DFT results

GGA-PBE gives Ag3Cl2Br [I4/mmm, #139] a unit-cell volume of 276.5 Å³ and a number of formula units Z of 2.
HSE predicts that Ba3SnN [P6_3/mmc, #194] has a unit-cell volume (Z = 2) of 348.1 Å³ and a volume per atom of 34.81 Å³.
SevenNet-l3i5+D3(BJ) (machine-learned potential) gives GaAl3P2Sb2 [Cm, #8] a unit-cell volume of 389.5 Å³ and a number of atoms in the cell of 16.
MACE-MPA-0 (machine-learned potential) predicts that Li2MnSnS4 [Pc, #7] has a unit-cell volume (16 atoms) of 359.6 Å³.